- C12H19BO4 (P-1): r2SCAN+rVV10 volume of the conventional unit cell (Z = 2) 601.2 Å³
- TaW₂Sn (Ama2): r2SCAN volume of the conventional unit cell 275.9 Å³, number of atoms in the cell 16